Simulation summary

crystal & space group & method & result \\
\hline
ScBi$_3$Se$_4$TeS & No. 8 & rev-vdW-DF2 & cell volume V 566.8 Å³; number of formula units Z 2 \\
Fe$_2$Co$_5$Ni$_4$Pd & No. 12 & EAM (force field) & volume of the unit cell 275.9 Å³; number of formula units Z 2; volume per atom 11.50 Å³ \\